Computed values

Within r2SCAN meta-GGA, the (001) surface of Pt2PdSn in P4/mmm (ending in half a plane of PdSn over 2 Pt) is found to have an out-of-plane displacement of outer palladium atoms (positive away from the slab centre) of -0.25 Å and an out-of-plane displacement of outer tin atoms (positive away from the slab centre) of -0.25 Å.

Within r2SCAN meta-GGA, low-temperature Ir$_2$LaSi$_2$(101) surface (terminated by Si over Ir) is found to have an out-of-plane displacement of outer silicon atoms (positive away from the slab centre) of 0.06 Å.